DFT results

MnIn2SbO8 in Cmmm
functional: r²SCAN+U
B0: 181 GPa

Pb4Zr3TiO12 (PZT 75/25) in I4mm, holes
functional: HSE06+SOC
thermopower S with 1e+18 carriers/cm³ at 600 K: 587 uV/K
thermopower S with 1e+19 carriers/cm³ at 600 K: 389 uV/K
thermopower S with 1e+20 carriers/cm³ at 600 K: 200 uV/K
thermopower S with 1e+21 carriers/cm³ at 600 K: 65 uV/K

Sr3RuO6 in R-3
functional: DFT (r2SCAN)
net magnetization: 0.20 μB per atom

P2 Sr1 in P21/c, N on the P site, 4e position (0.29, 0.63, 0.93), grown under conditions most conducive to this defect
functional: r²SCAN with HSE06 band edges
formation energy with the Fermi level at midgap: 1.56 eV

As1 Br5 Cl6 in P-1
functional: r²SCAN+rVV10
hole effective mass at 7° from the a axis: 4.3 m_e
hole effective mass at 21° from [1−1−1]: 10 m_e
hole effective mass at 22° from [11−1]: 17 m_e

H7 Li1 Mg2 Ru1 in P63/mmc, (10-11)-oriented surface, top layer H (out of MgH2), then MgH (out of MgH2), Li (out of LiMgH3) and 2 H, from the bulk band edges
functional: DFT (r2SCAN)
conduction band minimum below the vacuum level: 1.83 eV

Fe1 Ir1 Mg1 O6 in P-31c
functional: r²SCAN+U
magnitude of the Fe spin magnetic moment with spin-orbit coupling: 3.94 μ_B
magnitude of the Ir spin magnetic moment with spin-orbit coupling: 0.60 μ_B
total ms (with SOC): 3.24 μB per formula unit

Mg1 Se4 Te1 Zn4 in Cm, (010)-oriented surface, thickness t = 4.1 Å
functional: HISS
calculated minimum direct energy gap: 3.840 eV

CsNiTc2O8 in P-1
functional: hybrid DFT (HSE06)
magnitude of the largest Ni magnetic moment within atomic spheres: 1.66 μ_B
magnitude of the largest Tc magnetic moment within atomic spheres: 0.20 μ_B

amorphous HfSiO4, Ce on Si's site, mean over sites
functional: hybrid DFT (HSE06)
remark: this method missed its lab check; a learned potential made the glass
vertical charge transition level above the VBM, charge 0 to -1: 4.80 eV
vertical trap depth below the conduction band edge for q = 0 → -1: 1.13 eV
vertical charge transition level above the VBM, charge -1 to 0: 2.01 eV
vertical trap depth below the conduction band edge for q = -1 → 0: 3.93 eV

I-42d ZnSiAs2(110) on P-4m2 Ga2AsP(112) [zincblende (110)], fit 2
functional: hybrid DFT (HSE06)
remark: not checked against measurements
barrier height for holes going from ZnSiAs2 to Ga2AsP: 0.07 eV
barrier height for electrons going from Ga2AsP to ZnSiAs2: 0.00 eV

Bi3 Ga1 S6 in Cmc21
functional: hybrid DFT (HSE06)
high-frequency dielectric constant ε∞: 10.5
index of refraction: 3.23
optical anisotropy Δn: 0.094
reflectance in the transparent region below the gap: 0.278
electronic part of the polarisability (αel): 44.2 Å³ per formula unit

Sr6N3HCl2 in P-3m1
functional: hybrid DFT (HSE06)
calculated band gap Eg: 2.89 eV

Ag1 Br6 Rb1 Ti1 in P312
functional: r²SCAN+rVV10 shifted to the HSE06 gap
calculated absorption onset relative to the band gap: 0.04 eV
direct absorption onset at α = 10 μm⁻¹: 2.18 eV
linear absorption coefficient (direct transitions, 589 nm): 3.5 per μm
ideal solar cell efficiency for a 0.5 μm thick absorber with direct absorption only: 15.5 %

Mg1 Mo3 S4 in P-1, (001)-oriented surface, top layer MgS, then S, from the bulk band edges
functional: DFT (r2SCAN)
surface ionization potential: 5.30 eV

Cl10 Co1 W2 in Cc
functional: r²SCAN+U+rVV10
Curie temperature TC: 15 K
mean-field ordering temperature: 74 K
Curie–Weiss θ: -47 K
spin wave (SW) bandwidth WSW: 34 meV